| compound | symmetry | functional | result |
|---|---|---|---|
| La3Pt8Au | R3m, No. 160 | r2SCAN | Fermi-level density of states g(E_F) in the presence of SOC 0.56 per eV per atom |
| Sr3PtAu3 | C2/m, No. 12 | r2SCAN | Fermi-level density of states g(E_F) in the presence of SOC 0.39 per eV per atom |
| La6Bi3AsTe2 | C2/m | r2SCAN+rVV10 | Fermi-level density of states g(E_F) in the presence of SOC 0.39 per eV per atom |
| ordered In0.5Al0.5Te | I4/mcm, No. 140 | r2SCAN+rVV10 | Fermi-level density of states g(E_F) in the presence of SOC 0.006 per eV per atom |
| Pd4Bi | Imma, No. 74 | r2SCAN | Fermi-level density of states g(E_F) in the presence of SOC 0.80 per eV per atom |
| CrPt6Ga | P4/mmm, No. 123 | r2SCAN | Fermi-level density of states g(E_F) in the presence of SOC 1.10 per eV per atom |
| Sc4AsTe2Se | P2/m, No. 10 | r2SCAN | Fermi-level density of states g(E_F) in the presence of SOC 0.49 per eV per atom |
| NiPt2Au | R-3m | r2SCAN | Fermi-level density of states g(E_F) in the presence of SOC 0.58 per eV per atom |
| SrIrZnSn2 | P4/nmm | r2SCAN | Fermi-level density of states g(E_F) in the presence of SOC 0.41 per eV per atom |
| Sr3PdIn3Sn2 | P-62m, No. 189 | r2SCAN | Fermi-level density of states g(E_F) in the presence of SOC 0.39 per eV per atom |
| TaFeIrPt | Pmmm | r2SCAN | Fermi-level density of states g(E_F) in the presence of SOC 0.34 per eV per atom; cohesive energy with SOC 6.45 eV atom⁻¹ |
| Sc9Te2 | Cmc2_1, No. 36 | r2SCAN | Fermi-level density of states g(E_F) in the presence of SOC 0.69 per eV per atom |
| BaAg6Sn4 | P-6m2 | r2SCAN | Fermi-level density of states g(E_F) in the presence of SOC 0.42 per eV per atom |
| AuGe | P6_3/mmc, No. 194 | r2SCAN | Fermi-level density of states g(E_F) in the presence of SOC 0.33 per eV per atom |
| Hf4GaC2S | P-6m2 | r2SCAN | Fermi-level density of states g(E_F) in the presence of SOC 0.19 per eV per atom |
| ordered Hf0.75Ti0.25Fe2 | R3m, No. 160 | r2SCAN | Fermi-level density of states g(E_F) in the presence of SOC 0.52 per eV per atom; cohesive energy with SOC 5.21 eV atom⁻¹ |
| Ta2NiP | P2_1/m, No. 11 | r2SCAN | Fermi-level density of states g(E_F) in the presence of SOC 0.45 per eV per atom; cohesive energy with SOC 6.50 eV atom⁻¹ |
| Ru4RhPt | C2/m | r2SCAN | Fermi-level density of states g(E_F) in the presence of SOC 0.94 per eV per atom; cohesive energy with SOC 5.77 eV atom⁻¹ |
| Y6BiSb3As2 | C2/m | r2SCAN+rVV10 | Fermi-level density of states g(E_F) in the presence of SOC 0.13 per eV per atom |
| Mg2FeRh4Sn | P4/mmm, No. 123 | r2SCAN | Fermi-level density of states g(E_F) in the presence of SOC 0.21 per eV per atom |
| CaAcOs2N4 | I4/mmm, No. 139 | r2SCAN | Fermi-level density of states g(E_F) in the presence of SOC 0.29 per eV per atom |
| Mg14NbSb | P-6m2 | r2SCAN | Fermi-level density of states g(E_F) in the presence of SOC 0.50 per eV per atom |
| Mg6Au5Ge | Cmmm, No. 65 | r2SCAN | Fermi-level density of states g(E_F) in the presence of SOC 0.29 per eV per atom |
| Au3Sn2Bi3 | Cmcm, No. 63 | r2SCAN+rVV10 | Fermi-level density of states g(E_F) in the presence of SOC 0.37 per eV per atom |
| TaVIrPt | Pmmm, No. 47 | r2SCAN | Fermi-level density of states g(E_F) in the presence of SOC 0.51 per eV per atom; cohesive energy with SOC 6.59 eV atom⁻¹ |
| TaPdAu2 | P2_1/m, No. 11 | r2SCAN | Fermi-level density of states g(E_F) in the presence of SOC 0.49 per eV per atom |
| TaPtCu | Imm2 | r2SCAN | Fermi-level density of states g(E_F) in the presence of SOC 0.41 per eV per atom; cohesive energy with SOC 5.95 eV atom⁻¹ |
| La4NTeSe2 | Cmcm, No. 63 | r2SCAN+rVV10 | Fermi-level density of states g(E_F) in the presence of SOC 0.68 per eV per atom |
| Ti2W | P-3m1, No. 164 | r2SCAN | Fermi-level density of states g(E_F) in the presence of SOC 1.03 per eV per atom; cohesive energy with SOC 5.61 eV atom⁻¹ |
| BaIr2Al3 | Cmcm | r2SCAN | Fermi-level density of states g(E_F) in the presence of SOC 0.47 per eV per atom |
| La8RhIrPt2 | P2/m | r2SCAN | Fermi-level density of states g(E_F) in the presence of SOC 0.76 per eV per atom; cohesive energy with SOC 5.11 eV atom⁻¹ |
| Bi3TcO7 | P2_1, No. 4 | r2SCAN | Fermi-level density of states g(E_F) in the presence of SOC 0.20 per eV per atom |